Compound & Symmetry & Method & Remark & Result \\
\hline
PtS2 & Pnnm & MACE-MPA-0 (machine-learned potential) & doubtful: it relaxed to a cell whose proportions differ from the given one's by over 8% & volume of the unit cell (6 atoms) 109.8 Å³ \\
CuSSb & Pmn21 & PET-OMat-S (machine-learned potential) & - & conventional cell volume (Z = 2) 119.2 Å³; volume per atom 19.87 Å³ \\
Mg2C3 & C2/m & DFT-HSE06 & - & cell volume (10 atoms) 108.2 Å³; volume per atom 10.82 Å³ \\
Ge2LaMn2 & I4/mmm & MACE-MPA-0 (machine-learned potential) & - & unit cell volume (Z = 2) 186.8 Å³; volume per atom 18.68 Å³ \\
C13H12BrCl2NO5 & P-1 & r2SCAN+rVV10 & - & cell volume (68 atoms) 732.4 Å³; volume per atom 10.77 Å³ \\
GeMg2O6Si & R3 & SevenNet-0 (machine-learned potential) & - & volume of the conventional unit cell (hexagonal axes, 30 atoms) 287.6 Å³ \\
AuNa3Po2 & R-3c & r2SCAN+rVV10 & - & volume of the unit cell (hexagonal axes, Z = 6) 1167 Å³ \\
Bi2Cl2O4Zr & P4/mmm & r2SCAN+rVV10 & - & volume of the conventional unit cell 161.7 Å³; number of formula units Z 1; volume per atom 17.97 Å³ \\
GeH8Pb & Amm2 & DFT-PBE & doubtful: it relaxed to a cell whose proportions differ from the given one's by over 8% & conventional cell volume (20 atoms) 224.7 Å³ \\
Mo2S10Sn2W & Cm & rVV10 & - & unit cell volume 632.1 Å³; number of formula units Z 2; volume per atom 21.07 Å³ \\
CCuLa2Rh & P4/mmm & vdW-DF2 & - & conventional cell volume 117.6 Å³; number of atoms in the cell 5; volume per atom 23.51 Å³ \\
CdSrTl2 & Fm-3m & DFT-r2SCAN & - & unit-cell volume (Z = 4) 454.9 Å³ \\
K2Ni4SeTe3 & Amm2 & DFT-PBEsol & - & cell volume 440.9 Å³; number of formula units Z 2 \\
K6OSe2 & P-3m1 & DFT-HSE06 & - & cell volume 262.3 Å³; number of formula units Z 1 \\
O2Sr & I4/mmm & optB88-vdW & - & unit cell volume (6 atoms) 84.42 Å³ \\
Pb5STe4 & R-3m & DFT-r2SCAN & - & volume of the unit cell (hexagonal axes) 991.9 Å³; number of formula units Z 3 \\